r²SCAN run on Al4GeAs2Se (space group I-42m) finished: electron effective mass m* = 0.33 m_e
r2SCAN+U run on Zn3MnF8 (space group Cm) finished: electron effective mass m* = 0.52 m_e
AK13 run on Ag2Tl2S3Se (space group C2) (remark: doubtful: the gap is so narrow that the bands may be inverted) finished: electron effective mass m* = 0.07 m_e
r²SCAN run on Ca6Si6O17(OH)2 xonotlite (space group P-1) finished: electron effective mass m* = 0.53 m_e
r²SCAN run on AuV3O9 (space group C2/c) finished: electron effective mass m* = 1.60 m_e
r²SCAN run on CaEu(CN2)Br2 (space group Cm) finished: electron effective mass m* = 1.60 m_e
r²SCAN run on half-Heusler yttrium palladium bismuthide finished: electron effective mass m* = 0.49 m_e
r²SCAN run on Pb2Cd2SSe3 (space group Pm) (remark: doubtful) finished: electron effective mass m* = 0.21 m_e
r²SCAN run on Cs3K2TcO6 (space group C2/m) finished: electron effective mass m* = 1.60 m_e
LAK run on PbCd3S4 (space group I-42m) finished: electron effective mass m* = 0.61 m_e
r²SCAN run on Zn4Ta2O9 (space group P-1) finished: electron effective mass m* = 3.50 m_e
r2SCAN+U run on V3O(PO4)3 (space group P2_1/m) finished: electron effective mass m* = 12.00 m_e